rock-salt ZrN (Fm-3m) by DFT (r2SCAN) -> elastic stiffness coefficient c$_{11}$ 554 GPa, elastic stiffness coefficient c$_{33}$ 554 GPa, elastic stiffness coefficient c$_{44}$ 126 GPa, elastic stiffness coefficient c$_{66}$ 126 GPa [measured: C11 471 GPa (rock salt), C44 138 GPa (rock salt)]
La6C2NCl3 (C2/m) by DFT (r2SCAN) -> Re ε$_{r}$ at 633 nm wavelength 0.76, imaginary part of the dielectric function at 633 nm 4.1
monoclinic LiSeH·H$_{2}$O (C2/m) by r2SCAN+rVV10 -> electron effective mass m* 0.41 mₑ
orthorhombic LaAu$_{2}$Zn$_{2}$ (Fmmm) by DFT (PBEsol) -> atomic volume 20 A^3/atom
orthorhombic Ca$_{3}$La$_{3}$Ni$_{4}$ (Amm2) by DFT (r2SCAN) -> bulk modulus B$_{0}$ 40 GPa
ZrPd7Ga2 (I4/mmm) by DFT (r2SCAN) -> 4d-projected electron count per Zr site in the occupied bands 2.7, barycentre of the filled part of the Zr 4d band referenced to the Fermi energy -3.31 eV, 4d-projected electron count per Pd site in the occupied bands 9.3, barycentre of the filled part of the Pd 4d band referenced to the Fermi energy -3.30 eV, 4s-projected electron count per Ga site in the occupied bands 1.2, barycentre of the filled part of the Ga 4s band referenced to the Fermi energy -7.18 eV
quartz-type BPO4 (P3121), electrons by HSE06 with spin–orbit coupling -> maximum PF/τ at 300 K 3.0 ×10¹⁰ W/(m K² s), maximum PF/τ at 600 K 8.5 ×10¹⁰ W/(m K² s), maximum PF/τ at 900 K 15 ×10¹⁰ W/(m K² s)
tetragonal ordered TiIn$_{0.5}$Al$_{0.5}$ (P4/mmm), +1.6% equibiaxial strain in (100) by DFT (LDA) -> DOS near E$_{F}$ (about ±0.2 eV) 0.865 states/eV per atom, mean magnitude of the group velocity on the Fermi surface 3.042 10⁵ m/s, ΔE vs. the undeformed cell 6.103 meV atom⁻¹, average in-plane stress (σ$_{xx}$ + σ$_{yy}$)/2 (tensile > 0) 3.549 GPa
tetragonal Ba$_{8}$Bi$_{5}$S (I-4) by DFT (r2SCAN) (remark: with most of the surface rearranged) -> ⟨γ⟩_Wulff 0.45 J/m², dominant facet family's share of the equilibrium crystal shape (ECS) area 24 %, degree of flatness of the equilibrium particle shape 1.01, crystal elongation from the Wulff construction 1, sphericity of the Wulff shape 0.96, formation energy of a 5-nanometer particle -1.177 eV atom⁻¹
monoclinic La$_{6}$AuAs$_{5}$ (C2/m) by r2SCAN+rVV10 -> distance between the nearest lanthanum and arsenic atoms 2.98 Å, distance between the nearest lanthanum and gold atoms 3.19 Å
hexagonal BaHfZn$_{4}$ (P6/mmm) by DFT (r2SCAN) -> 5p-projected electron count per Ba site in the occupied bands 6.0, barycentre of the filled part of the Ba 5p band referenced to the Fermi energy -14.07 eV, 5d-projected electron count per Hf site in the occupied bands 4.0, barycentre of the filled part of the Hf 5d band referenced to the Fermi energy -2.02 eV, 3d-projected electron count per Zn site in the occupied bands 9.9, barycentre of the filled part of the Zn 3d band referenced to the Fermi energy -7.33 eV
monoclinic Nd$_{2}$MgSnO$_{6}$ (P2$_{1}$/c), T/K = 600 by DFT (r2SCAN) -> a-axis κ$_{ph}$ within one 100 nm crystallite 2.2 W m⁻¹ K⁻¹, phonon thermal conductivity in the b direction inside one 100 nm grain 1.9 W m⁻¹ K⁻¹, single-grain lattice thermal conductivity κ$_{l}$ (c axis, 100 nm grain) 2.1 W m⁻¹ K⁻¹